DFT results

Compound, Space group, Case, Theory, Remark, Result, experiment
hexagonal SnCuY₃Se₇, P6₃, -, DFT (PBEsol), -, formation enthalpy -1.3 eV atom⁻¹, -
Sr3Au2Zn, Pnma, -, r2SCAN meta-GGA, -, Bader volume averaged over Sr sites 23.0 Å3; Bader volume averaged over Au sites 43.9 Å3; Bader volume averaged over Zn sites 25.4 Å3, -
Y4Ru2Au, R-3m, -, r2SCAN meta-GGA, "metallic, and in good metals electrons carry most of the heat", Pugh's ductility index (B/G) 2.90; longitudinal wave velocity 4.11 km/s; shear sound velocity 2.00 km/s; Debye sound velocity v_D 2.24 km/s; Debye temperature 235 K; amorphous limit of the lattice thermal conductivity 0.56 W m-1 K-1, -
rock-salt SrTe, -, -, revTPSS, -, unit cell dimension a 6.692 Å, a = 6.66 Å (cF8)
monoclinic CdPb₂O₂Cl₂, C2/m, -, r2SCAN+rVV10, -, hole eff. mass (b direction) 1.2 m_0; hole effective mass at 15° from the c axis 1.6 m_0; m_h at 15° to the (100) plane normal 2.3 m_0, -
orthorhombic Sr₂LiNH₂, Pnma, positive charge carriers (holes), r2SCAN+SOC, "The holes are so heavy that they may hop rather than move in bands, which the calculation assumes", Seebeck coefficient S at room temperature and doping concentration 1e+18 cm⁻³ 842 uV/K; Seebeck coefficient S at room temperature and doping concentration 1e+19 cm⁻³ 643 uV/K; Seebeck coefficient S at room temperature and doping concentration 1e+20 cm⁻³ 445 uV/K; Seebeck coefficient S at room temperature and doping concentration 1e+21 cm⁻³ 244 uV/K, -
CaAg3In2, P63/mmc, -, r2SCAN meta-GGA, -, "real part ε_1 of the complex permittivity for 633 nm light -11; optical dielectric constant (imaginary part, 633 nm) 23", -
monoclinic Ni₉Nb₂La, C2/m, "neutral Va_Ni defect (10-fold site), cell size N_atoms = 36", r2SCAN meta-GGA, -, "avg. 1NN radial relaxation around the defect (+ outward, − inward) -0.024 Å; max. displacement of host atoms 0.406 Å", -
orthorhombic SiTe₂, Ibam, -, HSE06 hybrid DFT, -, electronic contribution to the dielectric constant 7.09; optical index n 2.66; optical anisotropy Δn 0.636; sub-gap reflectivity R 0.206; high-frequency polarizability α_∞ 16.6 Å³ per formula unit, -
ZnSnP₂(110)/BeTe(110) interface, -, -, r2SCAN+rVV10, -, work of separation 1.53 J/m^2; distance between the closest film and substrate atoms 2.12 Å; interfacial dipole 0.12 eV, -
cubic GaPtZrLi, F4̄3m, -, PET-OMat-S (machine-learned potential), -, G_H 61.46 GPa; Young's modulus E in the Hill approximation 158.9 GPa; elastic constant C11 174.8 GPa; elastic constant C12 104.6 GPa; elastic constant C44 89.47 GPa; Poisson's ratio (Hill) 0.293, -
rhombohedral In₂CdO₄, R3m, -, r2SCAN meta-GGA, -, calculated bandgap 0.9 eV, -
monoclinic AlNi₅, C2/m, -, r2SCAN meta-GGA, "metallic, and in good metals electrons carry most of the heat", Pugh's ductility index (B/G) 2.17; longitudinal wave velocity 6.35 km/s; shear sound velocity 3.39 km/s; Debye sound velocity v_D 3.79 km/s; Debye temperature 510 K; amorphous limit of the lattice thermal conductivity 1.5 W m-1 K-1, -
tetragonal Sr₃BN₃, P4/mmm, absolute temperature 600 K, r2SCAN meta-GGA, -, upper cut-off frequency enclosing 50% of the integrated spectral thermal conductivity κ(ω) for 100 nm grains 85 cm⁻¹; upper cut-off frequency enclosing 90% of the integrated spectral thermal conductivity κ(ω) for 100 nm grains 274 cm⁻¹, -
hexagonal AlTe, P6₃/mmc, conduction electrons, r2SCAN+SOC, "The undoped crystal's own electrons and holes change the coefficient by 10 μV/K or more up to 10¹⁸ per cm³ at 900 K, and the second set's often at heavier doping and lower temperature too. Those values hang on the gap, and on giving electrons and holes the same relaxation time. r2SCAN usually makes a gap too narrow. HSE06 gives these bands a gap of 1.38 eV", Seebeck coefficient S at T = 900 K and doping concentration 1e+18 cm⁻³ -661 uV/K; Seebeck coefficient S at T = 900 K and doping concentration 1e+19 cm⁻³ -490 uV/K; Seebeck coefficient S at T = 900 K and doping concentration 1e+20 cm⁻³ -295 uV/K; Seebeck coefficient S at T = 900 K and doping concentration 1e+21 cm⁻³ -116 uV/K, -
Mg3Pt6CoNi2, C2/m, -, MACE-MPA-0 (machine-learned potential), -, formation enthalpy -0.5 eV atom⁻¹, -
monoclinic TmNaBr₄, P2/m, -, r2SCAN+rVV10 shifted to the HSE06 gap, -, index of refraction at 589 nm along a principal axis tilted 32° from a 1.82; b-axis refractive index at 589 nm 1.86; 589 nm refractive index for polarization 31° off the c-axis 1.88, -
monoclinic Pt₂BaSbAs, P2₁/m, -, r2SCAN meta-GGA, -, DOS at the Fermi level (SOC included) 0.49 per eV per atom, -
Pd2Cu2As, C2/c, -, r2SCAN meta-GGA, -, CIELAB lightness L* 80; a* value -1; b* coordinate in CIELAB colour space 5; chroma (C*_ab) 6, -
crystalline Nb3Al on amorphous HfO2 with 2 O/nm² between them, -, -, r2SCAN meta-GGA, a learned potential made the glass; this method failed its lab check, eWF 3.860 eV, -
GaAlSb2, I-42d, Sb vacancy, r2SCAN+rVV10 with HSE06 band edges, -, ZPL energy for electron capture by the +1 charge state 0.79 eV; lattice relaxation energy for electron capture by the +1 charge state 0.47 eV; mean energy of the phonons coupled to electron capture by a center of charge +1 10 meV; Huang–Rhys factor (lower bound) for electron capture in the +1 charge state 46.5; classical ΔE_b for nonradiative electron capture at charge +1 0.06 eV, -
monoclinic MnZnLa₂O₆, P2₁/c, absolute temperature 300 K, r2SCAN+U, -, median mean free path of heat carriers 29 nm; median group speed of heat-conducting phonon modes 2.9 km/s; median phonon lifetime (heat-carrying modes) 8.7 ps, -
SrGeSe3, P21/c, -, r2SCAN+rVV10, -, energy above the convex hull 77 meV atom⁻¹; cohesion energy 3.89 eV atom⁻¹; crystallographic density D_x 4.90 g/cc, -
monoclinic GaSr₂SiP, P2₁/m, Va_P defect, r2SCAN+rVV10 with HSE06 band edges, further charges may be stable, (1+/0) charge transition level above the VBM 0.43 eV; (1+/0) charge transition level below the CBM 0.01 eV, -
MnFe2Co, I4/mmm, -, r2SCAN meta-GGA, doubtful: it relaxed to a cell whose proportions differ from the given one's by over 8%, frequency of the lowest Γ-point optical mode (negative values denote imaginary frequencies) 174.5 cm⁻¹, -
P-421c Pd4S(110) on Pnma PtSi(011), -, -, r2SCAN+rVV10, -, work of separation 3.66 J/m^2; shortest nearest-neighbor distance across the interface 2.38 Å; contact potential -0.46 eV, -
palmierite-type Mo₂PbK₂O₈, -, -, evGW@r2SCAN, -, calculated bandgap 6.3 eV, -
orthorhombic GaInPSb, P222₁, under biaxial strain of +2% in the (001) plane, HSE06 hybrid DFT, -, calculated minimum direct energy gap 0.275 eV, -
Y2W2O9, P21/c, -, r2SCAN meta-GGA, -, electron density-of-states effective mass 7.5 m_0; N_c at room temperature 5.2e+20 cm⁻³; splitting between the lowest and second-lowest conduction bands 0.00 eV; hole effective mass 4.0 m_0; hole density-of-states effective mass 8.0 m_0; hole effective density of states (Nv) at room temperature 5.7e+20 cm⁻³, -
cubic SnZrRa₂O₆, Fm3̄m, under biaxial strain of -1% in the (001) plane, r2SCAN meta-GGA, -, calculated minimum direct energy gap 4.599 eV, -
rhombohedral CrCaLi₃N₃, R3̄, -, r2SCAN meta-GGA, -, splitting between the top valence band and the next same-spin band 0.00 eV, -
tetragonal silver indium disulfide, -, "Ag-site Tm, in the growth that favours it most", r2SCAN with HSE06 band edges, further charges may be stable, formation energy ΔE_f with the Fermi level at the center of the bandgap 1.22 eV, -